Fe2PdPtTe8 (C2/m) ((001)-plane biaxial strain: +1%) was studied in PBEsol+DMFT, where its maximum PM-phase persistent d-shell moment equals 0.892 Bohr magnetons, its largest instantaneous d-shell moment m_inst equals 1.818 Bohr magnetons and its ratio of the quasiparticle effective mass to the band mass equals 1.705.
V3N (P6322) was studied in PBEsol+DMFT, where its maximum PM-phase persistent d-shell moment equals 0.249 Bohr magnetons, its largest instantaneous d-shell moment m_inst equals 1.856 Bohr magnetons and its ratio of the quasiparticle effective mass to the band mass equals 1.336.
Within PBEsol+DMFT, MgTiGa2 (P4/mmm) (cell parameters taken from MgZrGa2) is found to have a maximum PM-phase persistent d-shell moment of 0.294 Bohr magnetons, a largest instantaneous d-shell moment m_inst of 1.709 Bohr magnetons and a ratio of the quasiparticle effective mass to the band mass of 1.308.
SrMn3O4 (Cmmm) was studied in PBEsol+DMFT, where its maximum PM-phase persistent d-shell moment equals 4.768 Bohr magnetons and its largest instantaneous d-shell moment m_inst equals 4.792 Bohr magnetons.
Ni2Te (Cmcm) (+0.5% biaxial strain in the (010) plane) was studied in PBEsol+DMFT, where its maximum PM-phase persistent d-shell moment equals 0.163 Bohr magnetons, its largest instantaneous d-shell moment m_inst equals 1.009 Bohr magnetons and its ratio of the quasiparticle effective mass to the band mass equals 1.576.
Within PBEsol+DMFT, Zr3TiO8 (P-43m) is found to have a maximum PM-phase persistent d-shell moment of 0.000 Bohr magnetons and a largest instantaneous d-shell moment m_inst of 1.180 Bohr magnetons.
Within PBEsol+DMFT, the Co2PtPd (100) surface (P4/nmm) (4.0-Å-thick slab) is found to have a maximum PM-phase persistent d-shell moment of 1.884 Bohr magnetons and a largest instantaneous d-shell moment m_inst of 2.083 Bohr magnetons.
BeLiVO4 (I-4) was studied in PBEsol+DMFT, where its maximum PM-phase persistent d-shell moment equals 0.000 Bohr magnetons and its largest instantaneous d-shell moment m_inst equals 1.463 Bohr magnetons.
MoSi7C8 (I-4m2) was studied in PBEsol+DMFT, where its maximum PM-phase persistent d-shell moment equals 1.352 Bohr magnetons and its largest instantaneous d-shell moment m_inst equals 2.085 Bohr magnetons.
VZr3Se5Te3 (P3m1) (on the lattice of VPt3Se5Te3) was studied in PBEsol+DMFT, where its maximum PM-phase persistent d-shell moment equals 1.803 Bohr magnetons, its largest instantaneous d-shell moment m_inst equals 2.402 Bohr magnetons and its ratio of the quasiparticle effective mass to the band mass equals 3.101.
Ta2AgPdAl2 (C2/m) was studied in PBEsol+DMFT, where its maximum PM-phase persistent d-shell moment equals 0.029 Bohr magnetons, its largest instantaneous d-shell moment m_inst equals 0.768 Bohr magnetons and its ratio of the quasiparticle effective mass to the band mass equals 1.007.
Within PBEsol+DMFT, La3CoO (Pm-3m) is found to have a maximum PM-phase persistent d-shell moment of 1.876 Bohr magnetons and a largest instantaneous d-shell moment m_inst of 1.984 Bohr magnetons.
Within PBEsol+DMFT, V_{F}[0] in TlNiGaF6 (P312) (periodic cell with 27 atoms) is found to have a maximum PM-phase persistent d-shell moment of 1.942 Bohr magnetons and a largest instantaneous d-shell moment m_inst of 1.957 Bohr magnetons.
Within PBEsol+DMFT, MoSi3C4 (Cm) is found to have a maximum PM-phase persistent d-shell moment of 0.363 Bohr magnetons, a largest instantaneous d-shell moment m_inst of 1.799 Bohr magnetons and a ratio of the quasiparticle effective mass to the band mass of 1.248.
the CrAs2 (010) surface (Cmc21) (11.3-Å-thick slab) was studied in PBEsol+DMFT, where its maximum PM-phase persistent d-shell moment equals 1.284 Bohr magnetons, its largest instantaneous d-shell moment m_inst equals 2.348 Bohr magnetons and its ratio of the quasiparticle effective mass to the band mass equals 2.251.
Within PBEsol+DMFT, Ru2Ir9Co (P4/mmm) ((100)-plane biaxial strain: -0.5%) is found to have a maximum PM-phase persistent d-shell moment of 0.344 Bohr magnetons, a largest instantaneous d-shell moment m_inst of 1.559 Bohr magnetons and a ratio of the quasiparticle effective mass to the band mass of 1.131.